Calculated properties

formula; space group; theory; remark; result
triclinic Sr2Cu2Tc2O7; P1; r2SCAN+U; -; "largest atomic magnetic moment 1.53 μB; magnetization 0.00 T; magnetic energy difference ΔE = E_other − EFM (lowest-energy other order) -320 meV per magnetic atom"
monoclinic Ca2Mn2C3; C2/m; r²SCAN; -; "largest atomic magnetic moment 1.30 μB; magnetization 0.00 T; magnitude of the spin polarisation P at the Fermi energy 0.00 %; magnetic energy difference ΔE = E_other − EFM (lowest-energy other order) -11 meV per magnetic atom"
monoclinic CrNb2Se4; C2/m; r2SCAN+rVV10; -; "largest atomic magnetic moment 3.23 μB; magnetization 0.00 T; magnitude of the spin polarisation P at the Fermi energy 0.00 %; magnetic energy difference ΔE = E_other − EFM (lowest-energy other order) -11 meV per magnetic atom"
Gd4MgMnCr2O12; P-1; r2SCAN+U; the magnetic order is undecided; "largest atomic magnetic moment 6.85 μB; magnetization 0.00 T"
orthorhombic Sc3CAs; Cmcm; r2SCAN+rVV10; -; "largest atomic magnetic moment 0.13 μB; magnetization 0.00 T; magnitude of the spin polarisation P at the Fermi energy 0.00 %"
GdMgIn; P-62m; r²SCAN; -; "largest atomic magnetic moment 7.24 μB; magnetization 0.00 T; magnitude of the spin polarisation P at the Fermi energy 0.00 %; magnetic energy difference ΔE = E_other − EFM (lowest-energy other order) -33 meV per magnetic atom"
Mg4VS5; I4/m; r2SCAN+rVV10; -; "largest atomic magnetic moment 2.44 μB; magnetization 0.00 T; magnetic energy difference ΔE = E_other − EFM (lowest-energy other order) -33 meV per magnetic atom"
monoclinic Tl4Ni7(PO4)6; Cm; r2SCAN+U+rVV10; -; "largest atomic magnetic moment 1.73 μB; magnetization 0.00 T; magnetic energy difference ΔE = E_other − EFM (lowest-energy other order) -3 meV per magnetic atom"